DFT results

1. orthorhombic Ho₉Fe₅Si₈ (Immm): DFT (PBE) unit cell volume (Z = 2) 816.6 Å³